Simulation summary

Ag4Al2La (I4/mmm) was studied in r2SCAN, where its cell volume V equals 269.9 Å³ and its number of atoms in the cell equals 14.

Cu3O5Sr2 (Immm) was studied in PET-OMat-S (machine-learned potential), where its cell volume V equals 255.0 Å³, its number of formula units Z equals 2 and its volume per atom equals 12.75 Å³.

RbKFe2P2 (P4mm) was studied in r²SCAN+rVV10, where its cell volume V equals 163.7 Å³ and its number of formula units Z equals 1.

Within optB88-vdW, Ta2VMo2 (R-3m) is found to have a cell volume V (hexagonal axes, 15 atoms) of 242.8 Å³.